Computed values

NiCoF6 [P2/c] by r2SCAN+U -> volume of the unit cell 179.8 Å³, number of atoms in the cell 16
LiHgInF6 [P42nm] by r²SCAN -> cell volume 246.4 Å³, number of formula units Z 2, volume per atom 13.69 Å³
TiClI3 [P63mc] by optB88-vdW -> unit cell volume 399.6 Å³, number of atoms in the cell 10
Lu2RhCl2 [P-3m1] by r2SCAN+rVV10 -> cell volume V (Z = 1) 116.1 Å³
SrAgBi [P63mc] by PBE -> conventional cell volume 182.9 Å³, number of atoms in the cell 6, volume per atom 30.49 Å³
silica (SiO2) [Cc] by MACE-MPA-0+D3(BJ) (machine-learned potential) -> unit cell volume 357.8 Å³, number of formula units Z 8
NaGaPH [P63mc] by r²SCAN -> unit-cell volume (Z = 2) 136.2 Å³
PbF2 [Fm-3m] by PET-OMat-S (machine-learned potential) -> unit-cell volume (12 atoms) 215.4 Å³
OsO2F [Cc] by r2SCAN+rVV10 -> cell volume 187.2 Å³, number of formula units Z 4
SrCu2O2 [I41/amd] by r²SCAN -> unit cell volume 293.2 Å³, number of formula units Z 4
ZrGe2O6 [C222] by MACE-MPA-0 (machine-learned potential) -> volume of the unit cell 358.2 Å³, number of atoms in the cell 18, volume per atom 19.90 Å³
K5AgAs2 [P63/mmc] by r2SCAN+rVV10 -> volume of the conventional unit cell 544.0 Å³, number of atoms in the cell 16
Ca3SbH(BH4)2 [P21] by r²SCAN -> volume of the conventional unit cell 398.1 Å³, number of atoms in the cell 30
Sb2S2Se [R-3m] by rev-vdW-DF2 -> conventional cell volume (hexagonal axes) 378.4 Å³, number of atoms in the cell 15
MoWO6 [P4mm] by vdW-DF -> unit cell volume 119.3 Å³, number of formula units Z 1
Mn4S5O3 [Pm] by PBEsol (remark: not the ground state) -> volume of the unit cell 169.3 Å³, number of atoms in the cell 12